With DFT-r2SCAN, we obtain for the (001) surface of Nb6MoMn (I4/mmm) (ending in 2 Nb over MoMn) a work function of 3.90 eV.

With HISS, we obtain for a (101)-oriented Ca1 Ga4 V2 surface (I4/mmm) (4.0 Å film) a work function of 4.53 eV.